* ZrS2 (space group P-3m1): PET-OMat-S+D3(BJ) (machine-learned potential) unit cell volume (Z = 1) 65.47 Å³, volume per atom 21.82 Å³
* Li2BeSnSe4 (space group I-4): TM unit cell volume 359.2 Å³, number of atoms in the cell 16
* CoPdGeSi (space group Pm): PBE cell volume (8 atoms) 113.2 Å³
* NaTl2PO4 (space group P21/m): r2SCAN conventional cell volume (Z = 2) 262.2 Å³
* LiScO2 (space group R-3m): SevenNet-l3i5 (machine-learned potential) volume of the conventional unit cell (hexagonal axes, Z = 3) 152.1 Å³
* Ga2B3N4As (space group Imm2): rev-vdW-DF2 unit cell volume 208.1 Å³, number of formula units Z 2
* Pd5Au2Cu (space group I4/mmm): HSE06 unit cell volume 244.3 Å³, number of formula units Z 2
* In2GaSb3 (space group C2/m): PET-OMat-S (machine-learned potential) unit-cell volume 669.5 Å³, number of atoms in the cell 24
* MgHf2O5 (space group Cmcm): PET-OMat-S+D3(BJ) (machine-learned potential) unit cell volume (32 atoms) 423.7 Å³
* C12Br8N4S2 (space group C2/m): r2SCAN+D3(BJ) unit-cell volume 962.5 Å³, number of atoms in the cell 52
* NdCrO4 (space group I41/amd): r2SCAN+U volume of the unit cell (24 atoms) 343.9 Å³
* InGa2As3 (space group Imm2): PBE cell volume V (12 atoms) 307.4 Å³, volume per atom 25.62 Å³
* TlPb4LaSe6 (space group I41/amd): r2SCAN+rVV10 conventional cell volume (48 atoms) 1422 Å³
* InGa5PAs5 (space group P3m1): HSE06 volume of the conventional unit cell (12 atoms) 280.6 Å³
* CsRbPb2I6 (space group P4/mmm): PBE cell volume V 525.4 Å³, number of atoms in the cell 10
* MgZrO3 (space group R-3): r2SCAN cell volume (hexagonal axes) 348.0 Å³, number of formula units Z 6, volume per atom 11.60 Å³
* AuCuIn4 (space group P4/mmm): PBEsol conventional cell volume (6 atoms) 131.4 Å³
* SrMn2Sb2 (space group P-3m1): r2SCAN+rVV10 volume of the unit cell 138.9 Å³, number of formula units Z 1, volume per atom 27.79 Å³
* HgCoNpO6 (space group C2/c): r2SCAN+U unit cell volume (Z = 4) 488.2 Å³
* BaTaO3 (space group Pm-3m): TM conventional cell volume (Z = 1) 68.74 Å³
* Sr2Pt2Sb3As (space group Amm2): PBEsol volume of the unit cell (16 atoms) 400.0 Å³
* SiGeSb2Se6 (space group R3): PET-OMat-S+D3(BJ) (machine-learned potential) unit cell volume (hexagonal axes, 30 atoms) 771.8 Å³
* CuIn2Ga2O7 (space group P63/mmc): r2SCAN unit-cell volume 281.5 Å³, number of atoms in the cell 24, volume per atom 11.73 Å³
* BeSc2P2S (space group P-6m2): PET-MAD-S 1.6+D3(BJ) (machine-learned potential) unit-cell volume (6 atoms) 125.9 Å³
* NaAs3 (space group R-3m): PET-OMat-S (machine-learned potential) volume of the conventional unit cell (hexagonal axes) 428.4 Å³, number of formula units Z 3, volume per atom 35.70 Å³
* CaCdC2O6 (space group R-3): r2SCAN+rVV10 unit cell volume (hexagonal axes, Z = 3) 353.5 Å³
* K2TbDyS4 (space group P2/m): r2SCAN+rVV10 conventional cell volume (Z = 1) 204.1 Å³
* Co3MnO6 (space group R3): r2SCAN+U cell volume V (hexagonal axes) 273.9 Å³, number of formula units Z 3, volume per atom 9.130 Å³
* YSc6InN8 (space group C2/m): PET-OMat-S+D3(BJ) (machine-learned potential) unit cell volume (32 atoms) 378.7 Å³
* Sn5Te6 (space group P-1): r2SCAN cell volume V (Z = 2) 717.9 Å³
* GaAlN2 (space group R-3m): LDA unit cell volume (hexagonal axes) 104.6 Å³, number of atoms in the cell 12, volume per atom 8.714 Å³
* Ti2SnO6 (space group P-31m): r2SCANh unit cell volume 95.85 Å³, number of formula units Z 1